Crystal  System  Theory  Mean atomic volume [Å³ per atom]
γ-InSe  -2% uniaxial strain along [1-100]  rVV10  30.4